Computed values

## strontium metavanadate (#15), electron carriers
r2SCAN+SOC results
highest power factor over relaxation time (300 K): 14 ×10¹⁰ W/(m K² s)
highest power factor over relaxation time (600 K): 25 ×10¹⁰ W/(m K² s)
highest power factor over relaxation time (900 K): 25 ×10¹⁰ W/(m K² s)

## CsTl2VCl6 (#148)
r2SCAN+U+rVV10 results
effective density of valence states at 300 K: 5.1e+20 per cm³
distance to the next valence band of its spin: 0.00 eV
distance to the valence top of the other spin: 0.62 eV

## β-BaV2(P2O7)2, (001) surface plane, terminated by O over PO
r2SCAN+U results
moment within spheres of topmost atoms (V): 1.54 μB

## InGa3TeSe2S (#6)
PET-OMAD-S+D3(BJ) (machine-learned potential) results
formation energy: -0.4 eV per atom

## RuAsP (P2/m)
r2SCAN+SOC results
r2SCAN gap with the coupling: 0.32 eV
experimental value: RuAsP (phase not stated): band gap 0.8 eV

## Ba2GeP2 (P21/c)
r2SCAN+rVV10 with HSE06 band edges results
p type limit above valence band: -0.16 eV
n type limit below conduction band: -0.50 eV

## K3Sc2US6 (#12)
HSE06 hybrid DFT results
calculated band gap: 1.0 eV

## Hf3ZrRu4 (#47)
BEEF-vdW results
density of states within about 0.4 eV of the Fermi level: 0.313 states/eV per atom